Computed values

Q: What does PBEsol+D3 give for tetragonal Cs2MgH4 in I4/mmm, tetragonal?
A: The unit cell volume is 254.7 Å³ and the number of formula units Z is 2.

Q: What does r²SCAN give for tetragonal TiNbCrMnNi in P4mm, tetragonal?
A: The unit cell volume (Z = 8) is 551.2 Å³.

Task: estimate the PET-OMat-S (machine-learned potential) result for AlBiFe2O6 in R3.
Answer: unit-cell volume (hexagonal axes) 343.3 Å³ and number of atoms in the cell 30

Q: What does PBEsol give for U3O8 in P-31m?
A: The cell volume (Z = 1) is 146.6 Å³.

Q: What does PET-MAD-S 1.6+D3(BJ) (machine-learned potential) give for monoclinic ordered Sc0.4Ga0.2Al0.4N in C2/m, monoclinic?
A: The unit cell volume is 192.0 Å³ and the number of atoms in the cell is 20.

Q: What does PBEsol give for triclinic Zn2SnGeP4 in P1, triclinic?
A: The cell volume is 503.5 Å³ and the number of formula units Z is 3.

Task: estimate the r2SCAN+U result for orthorhombic ZnMnO2 in Pmc2_1, orthorhombic.
Answer: conventional cell volume 100.5 Å³ and number of formula units Z 2

Task: estimate the r²SCAN result for orthorhombic Tl2Ag2GeTe4 in Ibam, orthorhombic.
Answer: unit-cell volume (36 atoms) 1150 Å³

Task: estimate the PET-MAD-S 1.6 (machine-learned potential) result for rhombohedral Sn2Si2CGe3 in R3m, rhombohedral.
Answer: volume of the unit cell (hexagonal axes, Z = 3) 518.7 Å³

Task: estimate the r²SCAN result for tetragonal aluminium arsenate in I-4, tetragonal.
Answer: volume of the conventional unit cell 195.2 Å³ and number of formula units Z 2

Q: What does optPBE-vdW give for cubic RhCu2 in Fd-3m, cubic?
A: The unit cell volume is 309.3 Å³ and the number of formula units Z is 8.

Q: What does r2SCAN+U give for CoV2O4 in I41/amd?
A: The cell volume V is 299.3 Å³ and the number of atoms in the cell is 28.

Q: What does HSE06 give for trigonal PbHfN2O8 in P-3, trigonal?
A: The unit-cell volume (12 atoms) is 141.1 Å³ and the volume per atom is 11.76 Å³.

Task: estimate the PBEsol result for trigonal ordered Cd0.5Zn0.5S0.75Se0.25 in P3m1, trigonal.
Answer: unit cell volume (8 atoms) 182.1 Å³ and volume per atom 22.76 Å³

Q: What does MACE-MPA-0 (machine-learned potential) give for trigonal CdMg2O3 in P3m1, trigonal?
A: The volume of the unit cell (12 atoms) is 164.5 Å³.

Q: What does PET-MAD-S 1.6 (machine-learned potential) give for simple cubic germanium?
A: The volume of the conventional unit cell is 19.13 Å³, the number of atoms in the cell is 1 and the volume per atom is 19.13 Å³.